DFT results

InSnBi [#156] by SevenNet-l3i5 (machine-learned potential) → cell volume V 88.22 Å³, number of atoms in the cell 3, volume per atom 29.41 Å³